## dipotassium tetrachloroplatinate (K2PtCl4) (space group P4/mmm), mobile holes (h⁺)
r²SCAN+SOC results
Seebeck coefficient α for a doping density of 1e+18/cm³ at 600 K: 777 uV/K
Seebeck coefficient α for a doping density of 1e+19/cm³ at 600 K: 578 uV/K
Seebeck coefficient α for a doping density of 1e+20/cm³ at 600 K: 380 uV/K
Seebeck coefficient α for a doping density of 1e+21/cm³ at 600 K: 178 uV/K